Calculated properties

Formula, Space group, System, Theory, H⁺ interstitial formation energy at the valence band edge with respect to gas-phase H2 (HSE06 hybrid functional) [eV]
ordered Mg0.25Hg0.75Se, "P-43m, cubic", H in an interstitial position (H_i), the study of a defect in HSE06 (with r2SCAN+rVV10's lattice and size correction), 0.35